DFT results

1. FeRh₉Zn₂ (No. 123): DFT (r2SCAN) Fe-3d N(EF) per eV per Fe atom 0.47, Rh-4d N(EF) per eV per Rh atom 1.13, Zn-3d N(EF) per eV per Zn atom 0.026
2. V3MnFe (C2/m): DFT (r2SCAN) V-3d N(EF) per eV per V atom 0.84, Mn-3d N(EF) per eV per Mn atom 0.53, Fe-3d N(EF) per eV per Fe atom 0.59
3. Co4PdSe8 (F-43m): DFT (r2SCAN) Co-3d N(EF) per eV per Co atom 0.41, Pd-4d N(EF) per eV per Pd atom 0.56, Se-4p N(EF) per eV per Se atom 0.33
4. MgV2Pd8 (C2/m): DFT (r2SCAN) V-3d N(EF) per eV per V atom 1.89, Pd-4d N(EF) per eV per Pd atom 0.41
5. ScCuAl (Imma): DFT (r2SCAN) Sc-3d N(EF) per eV per Sc atom 1.38, Cu-3d N(EF) per eV per Cu atom 0.14, Al-3p N(EF) per eV per Al atom 0.38
6. Sr₂AuZn (No. 38): DFT (r2SCAN) Sr-4d N(EF) per eV per Sr atom 0.70, Au-5d N(EF) per eV per Au atom 0.043, Zn-3d N(EF) per eV per Zn atom 0.005
7. TiRh (No. 65): DFT (r2SCAN) Ti-3d N(EF) per eV per Ti atom 1.28, Rh-4d N(EF) per eV per Rh atom 0.42
8. AgPdF₄ (No. 140): DFT (r2SCAN) Ag-4d N(EF) per eV per Ag atom 1.07, Pd-4d N(EF) per eV per Pd atom 1.25, F-2p N(EF) per eV per F atom 0.20
9. Fr3ZnF6 (Fm-3m): DFT (r2SCAN) Zn-3d N(EF) per eV per Zn atom 0.87, F-2p N(EF) per eV per F atom 0.43
10. Mn2Pd8Pt (C2/m): DFT (r2SCAN) Mn-3d N(EF) per eV per Mn atom 0.18, Pd-4d N(EF) per eV per Pd atom 0.93, Pt-5d N(EF) per eV per Pt atom 1.54
11. Y₈CAs₃Te₃ (No. 166): r2SCAN+rVV10 Y-4d N(EF) per eV per Y atom 1.01, C-2p N(EF) per eV per C atom 0.045, As-4s N(EF) per eV per As atom 0.003, As-4p N(EF) per eV per As atom 0.081, Te-5s N(EF) per eV per Te atom 0.005, Te-5p N(EF) per eV per Te atom 0.094
12. Cr2CoPt8 (C2/m): DFT (r2SCAN) Cr-3d N(EF) per eV per Cr atom 1.06, Co-3d N(EF) per eV per Co atom 0.57, Pt-5d N(EF) per eV per Pt atom 0.80